Computed values

| compound | symmetry | method | result |
|---|---|---|---|
| Li₃PS₃O | #8 | MACE-MPA-0 (machine-learned potential) | unit cell volume 279.5 Å³; number of formula units Z 2 |
| Sn₃GeS₆SeTe | #8 | PBEsol | volume of the unit cell 565.5 Å³; number of atoms in the cell 24; volume per atom 23.56 Å³ |
| cubic Laves phase GdNi₂ | - | MACE-MPA-0 (machine-learned potential) | conventional cell volume 374.6 Å³; number of formula units Z 8; volume per atom 15.61 Å³ |
| Sc₅Ge₂Se₂ | #64 | r2SCAN | cell volume 712.1 Å³; number of atoms in the cell 36; volume per atom 19.78 Å³ |
| calcium subnitride (Ca₂N) | #166 | HSE06+D3 | cell volume V (hexagonal axes) 203.0 Å³; number of formula units Z 3 |
| CdBiO2Cl | Cmcm | MACE-MPA-0 (machine-learned potential) | unit-cell volume (Z = 4) 383.9 Å³ |
| CuTaS2 | R3m | r2SCAN | cell volume (hexagonal axes, Z = 3) 194.6 Å³ |
| Sr2CdO2I2 | P21/c | r2SCAN+rVV10 | unit cell volume (14 atoms) 350.4 Å³ |
| Ca(VO)₂(PO₄)₂ | #43 | r2SCAN+U | cell volume 1331 Å³; number of formula units Z 8 |
| CaZr3C2N2 | R-3m | r2SCAN | unit cell volume (hexagonal axes) 316.6 Å³; number of formula units Z 3 |
| BiAl₃Te₆ | #12 | r2SCAN+rVV10 | volume of the unit cell (40 atoms) 1324 Å³ |
| TaNbC | P-1 | vdW-DF2 | unit cell volume (6 atoms) 88.67 Å³; volume per atom 14.78 Å³ |